First-principles data

crystal  space group  method  result
ZrTi2HfO8  Cmmm  DFT-PBEsol  cell volume 274.5 Å³; number of atoms in the cell 24
cubic NbZrSrBaO6  F-43m, cubic  DFT-r2SCAN  cell volume 560.4 Å³; number of formula units Z 4
CsCl-type TmAu  Pm-3m  B3LYP  cell volume (2 atoms) 45.96 Å³
PbFCl-type CaBrF  P4/nmm, tetragonal  r²SCAN+rVV10  cell volume 118.7 Å³; number of formula units Z 2